* AlRu2W [Fm-3m]: DFT-PBEsol volume of the conventional unit cell 223.7 Å³, number of formula units Z 4